Q: What does r2SCAN+rVV10 give for the (110) surface of In2BiSb (I-42d) (ending in In2BiSb over In2BiSb)?
A: The average surface stress (fxx + fyy)/2 (positive in tension) is 0.5 N/m.

Q: What does r2SCAN meta-GGA give for the (111) surface plane of Cu3Au-type VIr3 (top layer VIr3, then VIr3)?
A: The average surface stress (fxx + fyy)/2 (positive in tension) is 3.1 N/m.

Q: What does r2SCAN meta-GGA give for the (010) surface plane of europium(II) borohydride (No. 60) (top layer 2 H, then Eu)?
A: The average surface stress (fxx + fyy)/2 (positive in tension) is -0.3 N/m.

Q: What does r2SCAN meta-GGA give for the (001) surface of orthorhombic BaSi2 (Pnma) (ending in Ba over 2 Si)?
A: The average surface stress (fxx + fyy)/2 (positive in tension) is 0.2 N/m.